First-principles data

With r²SCAN+rVV10 with dielectric-dependent hybrid r²SCAN band edges, we obtain for CdSnAs2 (100) grown on MgGeAs2 (001) (remark: not checked against measurements) a valence band offset of CdSnAs2 with respect to MgGeAs2 of 0.30 eV and a conduction band offset of CdSnAs2 with respect to MgGeAs2 of -1.19 eV. With r²SCAN+rVV10 with HSE06 band edges, we obtain for Nb2O5 (111) grown on ScNbO4 (010) a valence band offset of Nb2O5 with respect to ScNbO4 of 0.06 eV and a conduction band offset of Nb2O5 with respect to ScNbO4 of -0.97 eV. With HSE06, we obtain for CuInSe2 (103) grown on AgGaSe2 (103), coincidence cell 2 (remark: not checked against measurements) a valence band offset of CuInSe2 with respect to AgGaSe2 of 0.35 eV and a conduction band offset of CuInSe2 with respect to AgGaSe2 of -0.31 eV. Calculations on MgI2 (0001) grown on RbBr (100) with r²SCAN+rVV10 with HSE06 band edges yield a valence band offset of MgI2 with respect to RbBr of -0.0228 eV and a conduction band offset of MgI2 with respect to RbBr of -1.24 eV. Calculations on RbAlF4 (001) grown on PbTe (100) with r²SCAN+rVV10 with HSE06 band edges yield a valence band offset of RbAlF4 with respect to PbTe of -3.04 eV and a conduction band offset of RbAlF4 with respect to PbTe of 6.23 eV. With r²SCAN+rVV10 with HSE06 band edges, we obtain for YI3 (0001) grown on LaVO4 (001) a valence band offset of YI3 with respect to LaVO4 of 1.57 eV and a conduction band offset of YI3 with respect to LaVO4 of -0.17 eV. With r²SCAN+rVV10 with HSE06 band edges, we obtain for PrN (100) grown on CaMoO4 (001) (remark: 4f levels left out) a valence band offset of PrN with respect to CaMoO4 of 4.40 eV and a conduction band offset of PrN with respect to CaMoO4 of 0.00 eV. With r²SCAN+rVV10 with HSE06 band edges, we obtain for AlInAs2 (100) [zincblende (110)] grown on MgTi2O5 (001) a valence band offset of AlInAs2 with respect to MgTi2O5 of 3.90 eV and a conduction band offset of AlInAs2 with respect to MgTi2O5 of 0.849 eV. Calculations on R-3m B6O(10-11) on P-4m2 Si3Ge(210) [diamond structure (310)] with r²SCAN+rVV10 with HSE06 band edges yield a valence band offset of B6O with respect to Si3Ge of -1.25 eV and a conduction band offset of B6O with respect to Si3Ge of 0.733 eV. With r²SCAN+rVV10 with HSE06 band edges, we obtain for GaTe (20-1) grown on KCuO2 (110) a valence band offset of GaTe with respect to KCuO2 of 0.689 eV and a conduction band offset of GaTe with respect to KCuO2 of -0.603 eV. With r²SCAN+rVV10 with HSE06 band edges, we obtain for Ge2Sb2Te5 (0001) grown on In2Si2O7 (010) a valence band offset of Ge2Sb2Te5 with respect to In2Si2O7 of 2.38 eV and a conduction band offset of Ge2Sb2Te5 with respect to In2Si2O7 of -2.06 eV. Calculations on Bi2O2Te (103) grown on Ca2AsI (0001) with r²SCAN+rVV10 with HSE06 band edges yield a valence band offset of Bi2O2Te with respect to Ca2AsI of 0.627 eV and a conduction band offset of Bi2O2Te with respect to Ca2AsI of -1.28 eV. Calculations on AlGaAs2 (100) [zincblende (110)] grown on Ge (110) with HSE06 (remark: not checked against measurements) yield a valence band offset of AlGaAs2 with respect to Ge of -0.92 eV and a conduction band offset of AlGaAs2 with respect to Ge of 0.13 eV. Calculations on BaTiSi3O9 (11-20) grown on ZnAl2O4 (111) with r²SCAN+rVV10 with HSE06 band edges yield a valence band offset of BaTiSi3O9 with respect to ZnAl2O4 of -2.00 eV and a conduction band offset of BaTiSi3O9 with respect to ZnAl2O4 of -2.97 eV. With r²SCAN+rVV10 with HSE06 band edges, we obtain for MgRh2O4 (100) grown on Si (100) a valence band offset of MgRh2O4 with respect to Si of -0.869 eV and a conduction band offset of MgRh2O4 with respect to Si of 1.13 eV. Calculations on perovskite CaSnO3 (001) grown on YScO3 (001) with r²SCAN+rVV10 with HSE06 band edges yield a valence band offset of CaSnO3 with respect to YScO3 of -0.691 eV and a conduction band offset of CaSnO3 with respect to YScO3 of -2.79 eV. Calculations on CuBr (110) grown on ZnSnP2 (110) with HSE06 (remark: not checked against measurements) yield a valence band offset of CuBr with respect to ZnSnP2 of -0.08 eV and a conduction band offset of CuBr with respect to ZnSnP2 of 0.38 eV. With r²SCAN+rVV10 with HSE06 band edges, we obtain for R-3m RbLuSe2(11-20) on P21/c ZrO2(110) a valence band offset of RbLuSe2 with respect to ZrO2 of 2.61 eV and a conduction band offset of RbLuSe2 with respect to ZrO2 of 0.0584 eV. Calculations on SrF2 (111) grown on KInTe2 (110) with r²SCAN+rVV10 with HSE06 band edges yield a valence band offset of SrF2 with respect to KInTe2 of -5.53 eV and a conduction band offset of SrF2 with respect to KInTe2 of 1.93 eV. Calculations on cubic GeTe (100) grown on cubic HfO2 (111) with r²SCAN+rVV10 with HSE06 band edges yield a valence band offset of GeTe with respect to HfO2 of 4.08 eV and a conduction band offset of GeTe with respect to HfO2 of -1.07 eV. Calculations on MgBr2 (0001) grown on WSe2 (0001) with r²SCAN+rVV10 with HSE06 band edges yield a valence band offset of MgBr2 with respect to WSe2 of -2.79 eV and a conduction band offset of MgBr2 with respect to WSe2 of 1.25 eV. With r²SCAN+rVV10 with HSE06 band edges, we obtain for R-3m MgCN2(01-12) on P-3m1 La2O2Se(01-11) a valence band offset of MgCN2 with respect to La2O2Se of -0.95 eV and a conduction band offset of MgCN2 with respect to La2O2Se of 0.81 eV. Calculations on I-42d CuAlSe2(110) on P-4m2 AlGaAs2(100) [zincblende (110)] with r²SCAN+rVV10 with dielectric-dependent hybrid r²SCAN band edges (remark: not checked against measurements) yield a valence band offset of CuAlSe2 with respect to AlGaAs2 of -0.48 eV and a conduction band offset of CuAlSe2 with respect to AlGaAs2 of 0.23 eV. Calculations on GaP (110) grown on Si (110) with HSE06 yield a valence band offset of GaP with respect to Si of -0.43 eV. Experiment gives the interface of Si with GaP a valence band offset of 0.8 eV (in size, (110) face, amorphous or crystalline Si on GaP(110), photoemission).